Simulation summary

With DFT (r2SCAN), we obtain for ScTi2AlC [No. 123] an absorptive part of the interband relative permittivity at 3 eV of 17 and an absorptive part of the interband relative permittivity at 5 eV of 8.9.
With DFT (r2SCAN), we obtain for TiVCr [No. 107] an absorptive part of the interband relative permittivity at 0.5 eV of 35, an absorptive part of the interband relative permittivity at 0.75 eV of 47, an absorptive part of the interband relative permittivity at 1 eV of 27, an absorptive part of the interband relative permittivity at 1.25 eV of 23, an absorptive part of the interband relative permittivity at 1.5 eV of 29 and an absorptive part of the interband relative permittivity at 2 eV of 24.
With DFT (r2SCAN), we obtain for Ir3PdAl4 [No. 123] an absorptive part of the interband relative permittivity at 0.5 eV of 108, an absorptive part of the interband relative permittivity at 0.75 eV of 43, an absorptive part of the interband relative permittivity at 1 eV of 26, an absorptive part of the interband relative permittivity at 1.25 eV of 14, an absorptive part of the interband relative permittivity at 1.5 eV of 14 and an absorptive part of the interband relative permittivity at 2 eV of 11.
Calculations on Ga3Ge [No. 194] with DFT (r2SCAN) yield an absorptive part of the interband relative permittivity at 0.5 eV of 260, an absorptive part of the interband relative permittivity at 0.75 eV of 134, an absorptive part of the interband relative permittivity at 1 eV of 80, an absorptive part of the interband relative permittivity at 1.25 eV of 52, an absorptive part of the interband relative permittivity at 1.5 eV of 36 and an absorptive part of the interband relative permittivity at 2 eV of 16.
Calculations on Sc5NiGa4 [No. 123] with DFT (r2SCAN) yield an absorptive part of the interband relative permittivity at 0.5 eV of 29, an absorptive part of the interband relative permittivity at 0.75 eV of 36, an absorptive part of the interband relative permittivity at 1 eV of 33, an absorptive part of the interband relative permittivity at 1.25 eV of 35, an absorptive part of the interband relative permittivity at 1.5 eV of 29 and an absorptive part of the interband relative permittivity at 2 eV of 22.
With DFT (r2SCAN), we obtain for NbW2Mo [No. 216] an absorptive part of the interband relative permittivity at 0.5 eV of 49, an absorptive part of the interband relative permittivity at 0.75 eV of 33, an absorptive part of the interband relative permittivity at 1 eV of 35, an absorptive part of the interband relative permittivity at 1.25 eV of 33, an absorptive part of the interband relative permittivity at 1.5 eV of 32 and an absorptive part of the interband relative permittivity at 2 eV of 20.
Calculations on CsCl-type RhGa with DFT (r2SCAN) yield an absorptive part of the interband relative permittivity at 3 eV of 12 and an absorptive part of the interband relative permittivity at 5 eV of 4.6.
Calculations on CaCu2Ga2 [No. 129] with DFT (r2SCAN) yield an absorptive part of the interband relative permittivity at 0.5 eV of 86, an absorptive part of the interband relative permittivity at 0.75 eV of 42, an absorptive part of the interband relative permittivity at 1 eV of 31, an absorptive part of the interband relative permittivity at 1.25 eV of 22, an absorptive part of the interband relative permittivity at 1.5 eV of 21 and an absorptive part of the interband relative permittivity at 2 eV of 14.
With DFT (r2SCAN), we obtain for V6MoIr [No. 38] an absorptive part of the interband relative permittivity at 3 eV of 26 and an absorptive part of the interband relative permittivity at 5 eV of 10.
With DFT (r2SCAN), we obtain for Rh3Si [No. 62] an absorptive part of the interband relative permittivity at 3 eV of 18 and an absorptive part of the interband relative permittivity at 5 eV of 7.5.
With r2SCAN+rVV10, we obtain for La3ZrSb5 [No. 193] an absorptive part of the interband relative permittivity at 3 eV of 15 and an absorptive part of the interband relative permittivity at 5 eV of 10.
Calculations on Ir5Ga4Al [P4/mmm] with DFT (r2SCAN) yield an absorptive part of the interband relative permittivity at 0.5 eV of 31, an absorptive part of the interband relative permittivity at 0.75 eV of 29, an absorptive part of the interband relative permittivity at 1 eV of 26, an absorptive part of the interband relative permittivity at 1.25 eV of 24, an absorptive part of the interband relative permittivity at 1.5 eV of 21 and an absorptive part of the interband relative permittivity at 2 eV of 16.
With DFT (r2SCAN), we obtain for Y2RhSn2 [No. 12] an absorptive part of the interband relative permittivity at 3 eV of 11 and an absorptive part of the interband relative permittivity at 5 eV of 8.8.
With DFT (r2SCAN), we obtain for MnPtAl [P63/mmc] an absorptive part of the interband relative permittivity at 0.5 eV of 44, an absorptive part of the interband relative permittivity at 0.75 eV of 29, an absorptive part of the interband relative permittivity at 1 eV of 15, an absorptive part of the interband relative permittivity at 1.25 eV of 15, an absorptive part of the interband relative permittivity at 1.5 eV of 13 and an absorptive part of the interband relative permittivity at 2 eV of 17.
Calculations on Ba2CuGa2 [C2/m] with DFT (r2SCAN) yield an absorptive part of the interband relative permittivity at 3 eV of 12 and an absorptive part of the interband relative permittivity at 5 eV of 4.7.
Calculations on Sr2Pd4In3 [No. 64] with DFT (r2SCAN) yield an absorptive part of the interband relative permittivity at 0.5 eV of 108, an absorptive part of the interband relative permittivity at 0.75 eV of 64, an absorptive part of the interband relative permittivity at 1 eV of 37, an absorptive part of the interband relative permittivity at 1.25 eV of 24, an absorptive part of the interband relative permittivity at 1.5 eV of 16 and an absorptive part of the interband relative permittivity at 2 eV of 11.
With DFT (r2SCAN), we obtain for MgPt6B3 [No. 8] an absorptive part of the interband relative permittivity at 3 eV of 14 and an absorptive part of the interband relative permittivity at 5 eV of 7.9.
Calculations on Sc2Mg2CuAu2Zn [P-4m2] with DFT (r2SCAN) yield an absorptive part of the interband relative permittivity at 0.5 eV of 77, an absorptive part of the interband relative permittivity at 0.75 eV of 50, an absorptive part of the interband relative permittivity at 1 eV of 33, an absorptive part of the interband relative permittivity at 1.25 eV of 19, an absorptive part of the interband relative permittivity at 1.5 eV of 10 and an absorptive part of the interband relative permittivity at 2 eV of 6.8.
Calculations on Mg3Cu2Al7 [No. 166] with DFT (r2SCAN) yield an absorptive part of the interband relative permittivity at 3 eV of 10 and an absorptive part of the interband relative permittivity at 5 eV of 3.1.
Calculations on La2Ni3Si2 [No. 14] with DFT (r2SCAN) yield an absorptive part of the interband relative permittivity at 0.5 eV of 64, an absorptive part of the interband relative permittivity at 0.75 eV of 51, an absorptive part of the interband relative permittivity at 1 eV of 42, an absorptive part of the interband relative permittivity at 1.25 eV of 30, an absorptive part of the interband relative permittivity at 1.5 eV of 22 and an absorptive part of the interband relative permittivity at 2 eV of 19.
Calculations on NbW3Mo2 [No. 74] with DFT (r2SCAN) yield an absorptive part of the interband relative permittivity at 0.5 eV of 24, an absorptive part of the interband relative permittivity at 0.75 eV of 20, an absorptive part of the interband relative permittivity at 1 eV of 28, an absorptive part of the interband relative permittivity at 1.25 eV of 33, an absorptive part of the interband relative permittivity at 1.5 eV of 32 and an absorptive part of the interband relative permittivity at 2 eV of 25.
Calculations on CeOs2B2 [Fddd] with DFT (r2SCAN) yield an absorptive part of the interband relative permittivity at 0.5 eV of 24, an absorptive part of the interband relative permittivity at 0.75 eV of 26, an absorptive part of the interband relative permittivity at 1 eV of 27, an absorptive part of the interband relative permittivity at 1.25 eV of 26, an absorptive part of the interband relative permittivity at 1.5 eV of 26 and an absorptive part of the interband relative permittivity at 2 eV of 21.
With DFT (r2SCAN), we obtain for LaMgIn3 [I-4m2] an absorptive part of the interband relative permittivity at 3 eV of 17 and an absorptive part of the interband relative permittivity at 5 eV of 5.1.
With DFT (r2SCAN), we obtain for MgPd14Al [No. 123] an absorptive part of the interband relative permittivity at 3 eV of 10 and an absorptive part of the interband relative permittivity at 5 eV of 5.3.